DFT results

formula, symmetry, functional, result
BiCa₂F, P4/nmm, r2SCAN, mean Bader basin volume V_Bader of Ca 14.5 Å³; mean Bader basin volume V_Bader of Bi 54.5 Å³; mean Bader basin volume V_Bader of F 13.4 Å³
VBa₅N₅, C2/m, r²SCAN+rVV10, mean Bader basin volume V_Bader of Ba 33.9 Å³; mean Bader basin volume V_Bader of V 7.9 Å³; mean Bader basin volume V_Bader of N 19.2 Å³
CuGd₂CsS₄, Cmcm, r²SCAN+rVV10, mean Bader basin volume V_Bader of Cs 32.5 Å³; mean Bader basin volume V_Bader of Gd 17.0 Å³; mean Bader basin volume V_Bader of Cu 13.4 Å³; mean Bader basin volume V_Bader of S 28.9 Å³
zirconium monobromide (ZrBr), R-3m, r²SCAN+rVV10, mean Bader basin volume V_Bader of Zr 20.8 Å³; mean Bader basin volume V_Bader of Br 29.4 Å³
AlCu₄Ca, Cmmm, r2SCAN, mean Bader basin volume V_Bader of Ca 13.2 Å³; mean Bader basin volume V_Bader of Cu 17.0 Å³; mean Bader basin volume V_Bader of Al 10.9 Å³
Ca4Au3In, Pmm2, r2SCAN, mean Bader basin volume V_Bader of Ca 15.3 Å³; mean Bader basin volume V_Bader of Au 37.3 Å³; mean Bader basin volume V_Bader of In 38.5 Å³
Ga₉Rh₂Y₃, Immm, r2SCAN, mean Bader basin volume V_Bader of Y 15.5 Å³; mean Bader basin volume V_Bader of Rh 19.9 Å³; mean Bader basin volume V_Bader of Ga 17.8 Å³
PdIrSb₄, P2₁/c, r2SCAN, mean Bader basin volume V_Bader of Ir 22.2 Å³; mean Bader basin volume V_Bader of Pd 20.2 Å³; mean Bader basin volume V_Bader of Sb 23.6 Å³
Zn₂La, P6/mmm, r2SCAN, mean Bader basin volume V_Bader of La 23.9 Å³; mean Bader basin volume V_Bader of Zn 22.3 Å³
Hf₇B₆CN₂, Cmmm, r2SCAN, mean Bader basin volume V_Bader of Hf 12.0 Å³; mean Bader basin volume V_Bader of B 10.0 Å³; mean Bader basin volume V_Bader of C 13.5 Å³; mean Bader basin volume V_Bader of N 12.4 Å³
Ti₂ZrMg₃N₆, C2/m, r2SCAN, mean Bader basin volume V_Bader of Mg 4.7 Å³; mean Bader basin volume V_Bader of Zr 10.0 Å³; mean Bader basin volume V_Bader of Ti 7.4 Å³; mean Bader basin volume V_Bader of N 14.2 Å³
CuTbGe, P6₃mc, r2SCAN, mean Bader basin volume V_Bader of Tb 17.1 Å³; mean Bader basin volume V_Bader of Cu 16.5 Å³; mean Bader basin volume V_Bader of Ge 23.7 Å³
Au₄Ba₃Sb₄, C2/m, r²SCAN+rVV10, mean Bader basin volume V_Bader of Ba 27.7 Å³; mean Bader basin volume V_Bader of Au 28.1 Å³; mean Bader basin volume V_Bader of Sb 30.6 Å³
ordered Rb₀.₈K₀.₂H, Immm, r²SCAN+rVV10, mean Bader basin volume V_Bader of Rb 31.5 Å³; mean Bader basin volume V_Bader of K 24.8 Å³; mean Bader basin volume V_Bader of H 20.8 Å³
Bi₃Rh₄La₂, Cmce, r2SCAN, mean Bader basin volume V_Bader of La 22.1 Å³; mean Bader basin volume V_Bader of Rh 20.7 Å³; mean Bader basin volume V_Bader of Bi 23.8 Å³
V4OF11, C2, r²SCAN+U, mean Bader basin volume V_Bader of V 7.5 Å³; mean Bader basin volume V_Bader of O 14.9 Å³; mean Bader basin volume V_Bader of F 14.1 Å³
PbCr3S5, C2/m, r2SCAN, mean Bader basin volume V_Bader of Pb 31.2 Å³; mean Bader basin volume V_Bader of Cr 9.6 Å³; mean Bader basin volume V_Bader of S 23.0 Å³
NbNaKBr₆, P-31c, r²SCAN+rVV10, mean Bader basin volume V_Bader of K 21.9 Å³; mean Bader basin volume V_Bader of Na 9.5 Å³; mean Bader basin volume V_Bader of Nb 13.4 Å³; mean Bader basin volume V_Bader of Br 41.2 Å³
CmH2Cl, P-3m1, r²SCAN+rVV10, average Bader volume of Cm 17.9 Å³; mean Bader basin volume V_Bader of H 7.3 Å³; mean Bader basin volume V_Bader of Cl 28.7 Å³
MnAgS₂, P6₃/mmc, r2SCAN, mean Bader basin volume V_Bader of Ag 24.7 Å³; mean Bader basin volume V_Bader of Mn 9.9 Å³; mean Bader basin volume V_Bader of S 22.9 Å³
Ga₃CuY₂, P3m1, r2SCAN, mean Bader basin volume V_Bader of Y 16.0 Å³; mean Bader basin volume V_Bader of Cu 19.0 Å³; mean Bader basin volume V_Bader of Ga 22.5 Å³
C19H15NO3S, P-1, r²SCAN+rVV10, mean Bader basin volume V_Bader of C 9.4 Å³; mean Bader basin volume V_Bader of H 6.4 Å³; mean Bader basin volume V_Bader of O 16.4 Å³; mean Bader basin volume V_Bader of N 12.6 Å³; mean Bader basin volume V_Bader of S 25.8 Å³
ordered K₀.₅NaLi₀.₅FeTiSi₄O₁₂, Cc, r²SCAN+U, mean Bader basin volume V_Bader of K 19.5 Å³; mean Bader basin volume V_Bader of Na 8.8 Å³; mean Bader basin volume V_Bader of Li 2.8 Å³; mean Bader basin volume V_Bader of Fe 9.5 Å³; mean Bader basin volume V_Bader of Ti 7.0 Å³; mean Bader basin volume V_Bader of Si 2.8 Å³
Cr₃MnNa₃O₈, R-3m, r²SCAN+U, mean Bader basin volume V_Bader of Na 7.8 Å³; mean Bader basin volume V_Bader of Mn 6.7 Å³; mean Bader basin volume V_Bader of Cr 7.8 Å³; mean Bader basin volume V_Bader of O 13.4 Å³